DFT results

At the r²SCAN+rVV10 level, glassy germanium-selenium (38 at.% Ge and 62 at.% Se) (remark: a learned potential made the glass; this method failed its lab check; its conductivities tend to be low) shows an Allen-Feldman thermal conductivity at 300 K of 0.176 W/(m·K) and a thermal diffusivity (300 K) of 0.129 mm²/s. At the r²SCAN+rVV10 level, amorphous Ge50Si8Se42 (remark: a learned potential made the glass; this method failed its lab check; its conductivities tend to be low) shows an Allen-Feldman thermal conductivity at 300 K of 0.224 W/(m·K) and a thermal diffusivity (300 K) of 0.148 mm²/s. According to r²SCAN+rVV10, glassy antimony-tellurium (46 at.% Sb and 54 at.% Te) (remark: a learned potential made the glass; this method failed its lab check; its conductivities tend to be low) has an Allen-Feldman thermal conductivity at 300 K of 0.161 W/(m·K) and a thermal diffusivity (300 K) of 0.140 mm²/s.